Calculated properties

r2SCAN gives ReAlGe (space group I4mm) a cell volume (Z = 2) of 85.32 Å³ and a volume per atom of 14.22 Å³.

PBEsol predicts that RuCuZn$_2$ (space group P4/mmm) has a unit-cell volume of 51.12 Å³ and a number of formula units Z of 1.

r²SCAN+U predicts that Cu$_{16}$Cd$_7$GaO$_{32}$ (space group I$\bar{4}$) has a cell volume V (Z = 2) of 1173 Å³.

r2SCAN predicts that LaMgSnH (space group P4/nmm) has a unit cell volume (Z = 2) of 171.1 Å³ and a volume per atom of 21.39 Å³.

SevenNet-l3i5 (machine-learned potential) predicts that V$_3$Rh$_5$ (space group Amm2) has a cell volume of 222.0 Å³, a number of formula units Z of 2 and a volume per atom of 13.87 Å³.

r²SCAN+U predicts that MgSc$_2$V$_2$O$_8$ (space group C2) has a cell volume V (Z = 2) of 328.4 Å³.

r²SCAN+rVV10 gives Cu$_2$ZnSiTe$_4$ (space group Pm) a unit cell volume (8 atoms) of 210.5 Å³ and a volume per atom of 26.31 Å³.

PET-OMAD-S (machine-learned potential) predicts that Tl$_4$InGa$_3$Se$_8$ (space group P$\bar{4}$2m) has a unit cell volume (16 atoms) of 412.9 Å³.

PET-MAD-S 1.6+D3(BJ) (machine-learned potential) gives SnGeS$_2$Se$_2$ (space group Cm) a unit cell volume of 273.2 Å³, a number of formula units Z of 2 and a volume per atom of 22.76 Å³.

r²SCAN+D3(BJ)-ATM gives Ba$_2$AlTaO$_6$ (space group Fm$\bar{3}$m) a volume of the unit cell (40 atoms) of 503.8 Å³.

GFN1-xTB (tight binding) gives ordered Si$_{0.5}$Sn$_{0.5}$ (space group Pm$\bar{3}$m) a conventional cell volume (2 atoms) of 34.39 Å³.

SevenNet-l3i5 (machine-learned potential) predicts that SrMg5Bi4 (space group P-3m1) has a cell volume V of 309.6 Å³ and a number of formula units Z of 1.

LDA predicts that V$_3$Au (space group Pm$\bar{3}$m) has a unit cell volume of 54.55 Å³ and a number of formula units Z of 1.

LDA predicts that quaternary Heusler MnFeCoSi has a unit cell volume of 165.1 Å³ and a number of atoms in the cell of 16.

r2SCAN predicts that PrRe$_2$SiC (space group Cmcm) has a cell volume V of 323.2 Å³ and a number of atoms in the cell of 20.

r2SCAN gives RbK(IO3)2 (space group R3) a unit cell volume (hexagonal axes, 30 atoms) of 597.9 Å³.

r²SCAN+rVV10 gives LiLaTiO$_4$ (space group P4/nmm) a unit-cell volume (Z = 2) of 170.1 Å³.

r2SCAN gives Ta$_4$ZnSnC$_2$ (space group P$\bar{6}$m2) a unit cell volume (8 atoms) of 119.7 Å³.

r²SCAN+rVV10 gives ordered Na$_{2.5}$Li$_{0.5}$Bi (space group P$\bar{4}$m2) a unit cell volume (8 atoms) of 204.9 Å³.

HSEsol predicts that Ba$_{16}$CuAl$_6$TaSb$_8$S$_{40}$ (space group Cm) has a unit-cell volume (144 atoms) of 3787 Å³ and a volume per atom of 26.30 Å³.

MACE-MPA-0 (machine-learned potential) gives V (space group Im-3m) a cell volume of 26.45 Å³, a number of atoms in the cell of 2 and a volume per atom of 13.22 Å³.

r2SCAN gives Y$_3$RhSi$_2$ (space group Pnma) a conventional cell volume of 542.6 Å³ and a number of atoms in the cell of 24.

r2SCAN gives ZrPd5Si (space group P4/mmm) a unit cell volume of 109.7 Å³ and a number of formula units Z of 1.

r²SCAN+rVV10 predicts that Li$_2$VF$_6$ (space group C2/m) has a unit cell volume of 565.4 Å³, a number of formula units Z of 6 and a volume per atom of 10.47 Å³.